DFT results

* AuCu3-type ScIn3 [Pm-3m]: r²SCAN+rVV10 total moment μ_tot 0.00 μB per formula unit
* monoclinic SnSe15O32 [Cm]: HSE06+D3 total moment μ_tot 0.00 μB per formula unit
* Ca2NiRh3 [R-3m]: r2SCAN meta-GGA total moment μ_tot 0.00 μB per formula unit
* orthorhombic CaIn2Se4 [Fddd]: HSE06+D3 total moment μ_tot 0.00 μB per formula unit
* monoclinic LaVSe4 [P2/m]: HSE06 hybrid DFT (remark: another spin order may be lower) total moment μ_tot 2.00 μB per formula unit
* trigonal RbFeMo2O8 [P-3]: DFT (PBEsol) (remark: not the ground state) total moment μ_tot 5.00 μB per formula unit
* Sr3Ir4Sn4 [I-43m]: DFT (PBE) total moment μ_tot 0.00 μB per formula unit
* tetragonal RuPd2Be2 [I4/mmm]: r2SCAN meta-GGA total moment μ_tot 0.62 μB per formula unit
* trigonal Al2MoO6 [P-31m]: r2SCAN meta-GGA total moment μ_tot 0.00 μB per formula unit
* tetragonal Ca3RuInP4 [P-4m2]: r2SCAN meta-GGA total moment μ_tot 0.00 μB per formula unit
* tetragonal ScNi2B2 [I4/mmm]: r²SCAN+rVV10 (remark: the magnetic order is undecided) total moment μ_tot 0.27 μB per formula unit
* orthorhombic CaMnTiN3 [Cmcm]: r2SCAN meta-GGA total moment μ_tot 0.00 μB per formula unit